Simulation summary

Crystal	Space group	Theory	Highest polar longitudinal frequency [cm-1]
6R-PbI2	-	r²SCAN and r²SCAN+rVV10	125
Ca4N2Se	Cmcm	r²SCAN	530
Mg3VO4	P2/c	r²SCAN+U and HSE06	705
MgBr2	P-3m1	r²SCAN and r²SCAN+rVV10	340
Bi2Ni4Zr3Sb2	I-42m	r²SCAN	249
AuAgSe	Cmcm	r²SCAN	235
Mn2Tm2O7	Fd-3m	r²SCAN+U and HSE06	721
GaS	R-3m	r²SCAN and r²SCAN+rVV10	360
BaCu2SnSeS3	P1	r²SCAN and r²SCAN+rVV10	375
zircon-type VHoO4	-	r²SCAN	972
SrSF	Cmce	r²SCAN	348
C7H5NdO7S	P-1	r²SCAN and r²SCAN+rVV10	3566
TaTiCa2O6	C2/m	r²SCAN+U and HSE06	782
Ba2AgO2F	R-3m	r²SCAN	585
NiSr4O6	R-3c	r²SCAN+U	552
ZrNiF6	R-3	r²SCAN+U and HSE06	653